First-principles data

Compound, Space group, Method, Result
TaV₃Te₈, "P6̄m2, hexagonal", r2SCAN+rVV10, n(Ta 5d) per atom summed over filled states 4.1; normalized first moment of the occupied Ta 5d projected density of states about E_F -2.45 eV; n(V 3d) per atom summed over filled states 3.9; normalized first moment of the occupied V 3d projected density of states about E_F -1.76 eV; n(Te 5s) per atom summed over filled states 1.8; normalized first moment of the occupied Te 5s projected density of states about E_F -11.23 eV
tantalum dioxide, "I4₁/a, tetragonal", DFT (r2SCAN), n(Ta 5d) per atom summed over filled states 2.7; DOS-weighted average of E − E_VBM over occupied Ta 5d states -4.87 eV; n(O 2p) per atom summed over filled states 4.9; DOS-weighted average of E − E_VBM over occupied O 2p states -5.71 eV